First-principles data

copper cadmium tin sulfide in No. 42 | DFT (PBEsol) (remark: doubtful: it relaxed to a cell whose proportions differ from the given one's by over 8%) | conventional cell volume: 664.1 Å³ | number of atoms in the cell: 32
germanium telluride in No. 216 | LAK | conventional cell volume (8 atoms): 317.0 Å³ | volume per atom: 39.63 Å³
ordered Ge1.5Si1.5N4 in No. 9 | DFT (PBE) | conventional cell volume: 656.1 Å³ | number of atoms in the cell: 56 | volume per atom: 11.72 Å³
NaBiO2 in Cc | rev-vdW-DF2 | conventional cell volume: 248.6 Å³ | number of formula units Z: 4
MoNiV2 in No. 123 | DFT (PBEsol) | conventional cell volume (4 atoms): 51.53 Å³
Ag7Se6Sn in No. 146 | DFT (r2SCAN) | conventional cell volume (hexagonal axes, Z = 3): 947.1 Å³
O6RuSr2Ti in No. 87 | MACE-MPA-0 (machine-learned potential) | conventional cell volume (20 atoms): 249.4 Å³
rock salt niobium monocarbide in No. 225 | MACE-MPA-0 (machine-learned potential) | conventional cell volume: 91.26 Å³ | number of formula units Z: 4 | volume per atom: 11.41 Å³
CoNi in No. 12 | DFT (r2SCAN) | conventional cell volume (Z = 4): 84.88 Å³ | volume per atom: 10.61 Å³
Ir2Si in No. 225 | DFT (r2SCAN) | conventional cell volume (Z = 4): 176.5 Å³
chalcopyrite cadmium tin phosphide in No. 122 | hybrid DFT (HSE06) | conventional cell volume: 407.6 Å³ | number of atoms in the cell: 16 | volume per atom: 25.47 Å³
2H-aluminum nitride | PET-OMat-S+D3(BJ) (machine-learned potential) | conventional cell volume (Z = 2): 41.61 Å³
CoIn2Ni2 in No. 107 | DFT (PBEsol) | conventional cell volume: 139.8 Å³ | number of formula units Z: 2
CdMgO4Zn2 in No. 156 | DFT (r2SCAN) | conventional cell volume: 102.7 Å³ | number of formula units Z: 1
AuAgSn in P4/nmm | MS0 | conventional cell volume: 117.7 Å³ | number of formula units Z: 2
FFeMoO4 in No. 129 | r²SCAN+U | conventional cell volume: 189.8 Å³ | number of atoms in the cell: 14